Simulation summary

When cobalt(0001) on an Al-terminated 211 MAX-type vanadium aluminum carbide (0001) substrate is calculated with r2SCAN+rVV10, the film–substrate separation is 2.10 Å.